Simulation summary

TlPt(SO4)2 [C2/m, monoclinic] by HSE06 => highest Pt on-site moment magnitude within atom-centered spheres 0.57 μ_B
La2MgIr4Si3 [P-4m2, tetragonal] by r2SCAN => electronic density of states N(EF) with SO coupling 0.61 per eV per atom, E_coh (SOC) 5.87 eV atom⁻¹